Computed values

We ran PBEsol+DMFT at 600 K, paramagnetic on VHfI6 (R3) (double counting: following, bands: pbesol, kelvin: 600) and found that its gap of the paramagnet by DMFT is 1.8 eV, its paramagnet's largest lasting local moment along one axis by DMFT is 3.05 μB and its largest instantaneous local moment along one axis by DMFT is 3.16 μB.